First-principles data

1. YPd3Ga4 [P4/mmm]: r2SCAN meta-GGA unit cell volume 145.0 Å³, number of formula units Z 1
2. Cs2LiBiCl6 [Fm-3m]: DFT-LDA conventional cell volume (Z = 4) 1083 Å³
3. Mg3Rh2PdIn3 [P-62m]: r2SCAN meta-GGA unit cell volume (9 atoms) 159.0 Å³
4. Zr2Al [I4/mmm]: DFT-LDA unit cell volume (6 atoms) 117.9 Å³
5. Ca4Pt3 [R-3m]: r2SCAN+SOC cell volume V (hexagonal axes, Z = 3) 496.8 Å³, volume per atom 23.66 Å³
6. Sn2Bi2Te5 [Cm]: DFT-LDA volume of the conventional unit cell (Z = 2) 596.6 Å³
7. PbCdBr2I2 [P-1]: rVV10 (remark: doubtful: it relaxed to a cell whose proportions differ from the given one's by over 8%) conventional cell volume 216.8 Å³, number of atoms in the cell 6
8. KAs4O6I [P6/mmm]: r2SCAN meta-GGA unit cell volume 225.4 Å³, number of atoms in the cell 12
9. gallium(III) chloride (GaCl3) [C2/m]: HSEsol volume of the conventional unit cell 508.6 Å³, number of formula units Z 4
10. Ba2NF [R-3m]: r2SCAN meta-GGA unit cell volume (hexagonal axes) 275.6 Å³, number of atoms in the cell 12
11. NaTl2In [Fm-3m]: r2SCAN meta-GGA cell volume V (Z = 4) 431.5 Å³
12. Ca2C [P4_2/mnm]: r2SCAN meta-GGA conventional cell volume (Z = 2) 143.5 Å³
13. Ru [Fm-3m]: DFT (PBEsol) volume of the conventional unit cell 53.49 Å³, number of atoms in the cell 4
14. ThGeS [I4/mmm]: r2SCAN meta-GGA unit cell volume 270.1 Å³, number of formula units Z 4, volume per atom 22.51 Å³
15. ErCu2In [Fm-3m]: DFT (PBEsol) conventional cell volume 272.8 Å³, number of atoms in the cell 16
16. Pu(NO2)3 [R3m]: r2SCAN+U cell volume V (hexagonal axes, Z = 3) 378.3 Å³, volume per atom 12.61 Å³